Calculated properties

Q: What does PBEsol give for AuPO₄ (space group I4̄)?
A: The incompressibility is 61 GPa.